Simulation summary

monoclinic sodium trivanadate (P21/m, No. 11) by HSE06 hybrid DFT → total spin moment per formula unit 0.00 μB
tetragonal Al4GaFe5 (P4/mmm, No. 123) by HSE06 hybrid DFT (remark: doubtful: the run may have ended in a false, metastable or unconverged electronic or spin state; other calculations of this phase find no net moment) → total spin moment per formula unit 7.46 μB